Formula	Space group	Functional	Spontaneous magnetization [T]	Degree of spin polarisation at the Fermi energy [%]
Ac2CuNiO6	Fm-3m, cubic	r²SCAN+U	0.096	-14
Pd7Pt4Ag	P-3m1, trigonal	r2SCAN	0.21	-31